Computed values

BaIn4 [I4/mmm], dilute Al solute by DFT-r2SCAN (remark: it replaces In) => enthalpy of solution at saturation 0.02 eV, volume change of the host lattice -9.7 Å³ per solute atom
GdSc4 [I4/mmm] by PBEsol+U => net spin moment 0.00 Bohr magnetons per atom